Computed values

Task: estimate the r²SCAN+rVV10 result for AuRhTe4 (#10).
Answer: ρλ along the worst axis 124 ×10⁻¹⁶ Ω m²

Task: estimate the r2SCAN result for Y2Ni4RhGe3 (#115).
Answer: ρλ along the worst axis 25.3 ×10⁻¹⁶ Ω m²

Q: What does r2SCAN give for FeCo6Pt12 (#148)?
A: The ρλ along the worst axis is 14.7 ×10⁻¹⁶ Ω m² and the transport spin polarisation is 58 %.

Q: What does r2SCAN give for InHf5S8 (#12)?
A: The ρλ along the worst axis is 76.7 ×10⁻¹⁶ Ω m².

Q: What does r2SCAN give for Ca2Au3Si (#8)?
A: The ρλ along the worst axis is 23.9 ×10⁻¹⁶ Ω m².

Q: What does r2SCAN give for Y2Cu7In3 (#10)?
A: The ρλ along the worst axis is 17.2 ×10⁻¹⁶ Ω m².

Q: What does r2SCAN give for Y3Pd2Al4 (#12)?
A: The ρλ along the worst axis is 43.8 ×10⁻¹⁶ Ω m².

Q: What does r2SCAN give for BaCuF6 (R-3m)?
A: The ρλ along the worst axis is 48.7 ×10⁻¹⁶ Ω m² and the transport spin polarisation is 100 %.

Task: estimate the r2SCAN result for Sr3Ag4Sn4 (#71).
Answer: ρλ along the worst axis 30.0 ×10⁻¹⁶ Ω m²

Q: What does r2SCAN give for Nb2Pd (P4/nmm)?
A: The ρλ along the worst axis is 15.8 ×10⁻¹⁶ Ω m².

Task: estimate the r2SCAN result for ordered ZrPd2Ga0.5Al0.5 (#164).
Answer: ρλ along the worst axis 16.7 ×10⁻¹⁶ Ω m²

Task: estimate the r2SCAN result for YSi2 (#191).
Answer: ρλ along the worst axis 12.7 ×10⁻¹⁶ Ω m²

Q: What does r2SCAN give for Sr3Zn2Ga4 (C2/m)?
A: The ρλ along the worst axis is 30.2 ×10⁻¹⁶ Ω m².

Q: What does r2SCAN give for MgVPd2 (#123)?
A: The ρλ along the worst axis is 25.2 ×10⁻¹⁶ Ω m².

Q: What does r2SCAN give for CaPdGa4 (#63)?
A: The ρλ along the worst axis is 18.9 ×10⁻¹⁶ Ω m².

Task: estimate the r2SCAN result for Zr3InN (#12).
Answer: ρλ along the worst axis 78.9 ×10⁻¹⁶ Ω m²

Q: What does r2SCAN give for Ti2Ta3B6 (#65)?
A: The ρλ along the worst axis is 29.0 ×10⁻¹⁶ Ω m².

Q: What does r2SCAN give for Ca5PtGe2 (#140)?
A: The ρλ along the worst axis is 59.0 ×10⁻¹⁶ Ω m².

Task: estimate the r2SCAN result for TiTa4Ir5 (P4/mmm).
Answer: ρλ along the worst axis 12.3 ×10⁻¹⁶ Ω m²

Q: What does r2SCAN give for Ca2Zn16Al (#160)?
A: The ρλ along the worst axis is 23.5 ×10⁻¹⁶ Ω m².

Task: estimate the r2SCAN result for Pd8BiTe2 (#12).
Answer: ρλ along the worst axis 26.6 ×10⁻¹⁶ Ω m²

Q: What does r2SCAN give for SrCa3Au (#11)?
A: The ρλ along the worst axis is 33.5 ×10⁻¹⁶ Ω m².

Task: estimate the r2SCAN result for WFe14Al (#123).
Answer: ρλ along the worst axis 18.6 ×10⁻¹⁶ Ω m² and transport spin polarisation 27 %

Q: What does r²SCAN+U give for SrEu2NpO6 (#12)?
A: The ρλ along the worst axis is 287 ×10⁻¹⁶ Ω m².